First-principles data

We ran LAK on ZnTe (under biaxial strain of -0.5% in the (001) plane) and found that its harmonic average of the effective mass of holes over crystal directions is 0.236 m0, its energy relative to the unstrained structure is 0.564 meV per atom and its average of the two in-plane principal stresses (tension taken as positive) is -0.555 GPa. In experiments on unstrained ZnTe (F-43m), the hole mass is 0.68 m_e. When NaTl(BH₄)₂ in R3̄m, rhombohedral is calculated with r²SCAN, the ρ is 3.22 g/cm³, the formation energy with respect to competing phases is 16 meV per atom and the cohesive energy per atom is 3.07 eV per atom. When LiCo7 in Im-3m (double counting: fixed, kelvin: 600) is calculated with PBEsol+DMFT at 600 K with a fixed double counting, the smaller of the magnetic-ion shares of the valence and conduction band edge states in DMFT, taken as 0 when no gap exists or a wide band sets it is 0.0 % and the mean persistent Co moment (DMFT) is 1.1 μB. When TaMoN₂ in P4/mmm, tetragonal is calculated with GGA-PBE, the ρ is 12.06 g/cm³, the formation energy with respect to competing phases is 309 meV per atom, the cohesive energy per atom is 6.72 eV per atom and the DOS at the Fermi level is 0.55 per eV per atom. We ran r²SCAN on MgOs in P4/mmm, tetragonal (remark: the magnetic order is undecided) and found that its highest magnetic moment on any atom is 0.74 μB, its μ0M is 0.30 T, its Fermi-level spin polarization magnitude is 29 % and its energy by which FM order is favored over the best competing order is 0.7 meV per magnetic atom. We ran r2SCAN+U on Li₂CrO₃ in P6₁22, hexagonal and found that its ρ is 3.19 g/cm³ and its formation energy with respect to competing phases is 5 meV per atom. We ran r²SCAN on the Lu₂Ru₂Al (001) surface in Immm, orthorhombic and found that its surface energy γ is 1.41 J/m^2. We ran optB86b-vdW on ZnGe₂P₂Se₂ in Pm, monoclinic and found that its total magnetic moment per atom is 0.00 μ_B/atom. We ran r2SCAN+rVV10 on beta-V₂O₅ and found that its ΔEf is -2.49 eV per atom. Experiment gives V2O5 (Pmmn) a formation enthalpy of -380.6 kcal/mol (298 K). When Li₂CaPbO₄ in I4̄2m, tetragonal is calculated with LAK, the calculated smallest valence-to-conduction band gap at the same k-point is 2.223 eV. When Li₃Sc(BO₃)₂ in P2₁/c, monoclinic is calculated with r²SCAN, the calculated direct band gap is 5.31 eV. When AgHgPS4 in Pc is calculated with r²SCAN, the ΔEf is -0.27 eV per atom. When a crystal of CdTe grown at anion share 1 and a temperature of 650 °C, with phosphorus doping of 10^16.9 per cm³ is calculated with VASP (PBEsol) (remark: in holes, at the solubility limit), the log10 of the maximum achievable doping in cm⁻³ is 17.52. When Mn₃Fe₂Se₆ in P3̄m1, trigonal is calculated with HSE, the calculated VBM–CBM gap is 0.38 eV. We ran r²SCAN on ThFe₂B₆ in Immm, orthorhombic and found that its incompressibility is 227 GPa. We ran r²SCAN on TaMoC in P2₁/c, monoclinic and found that its incompressibility is 295 GPa. When Sb₃O₄Cl in P2/c, monoclinic is calculated with GGA-PBE, the calculated direct band gap is 2.82 eV. We ran GGA-PBEsol on TaTiCo₆ in P6̄m2, hexagonal and found that its atomic volume is 11.3 Å3/atom. We ran r²SCAN on BaCeN₂ in P6₃/mmc, hexagonal and found that its incompressibility is 114 GPa. We ran r²SCAN on RbCdAs₃O₆ in P3, trigonal and found that its ρ is 4.42 g/cm³, its formation energy with respect to competing phases is 73 meV per atom and its cohesive energy per atom is 3.86 eV per atom. When NaSnS₂ in I4̄2m, tetragonal is calculated with r²SCAN, the total magnetic moment per atom is 0.00 μ_B/atom. When TlIO₃ in R3m, rhombohedral is calculated with r2SCAN+rVV10, the ρ is 7.08 g/cm³, the formation energy with respect to competing phases is -3 meV per atom and the cohesive energy per atom is 3.08 eV per atom. In the lab, it shows a density of 6.8 g/cm³ (trigonal). When TiWTaC in P6̄m2, hexagonal is calculated with r²SCAN, the ΔEf is -0.30 eV per atom. We ran r2SCAN+rVV10 on Rb₃Lu₂Br₉ in P3̄m1, trigonal and found that its ΔEf is -2.05 eV per atom.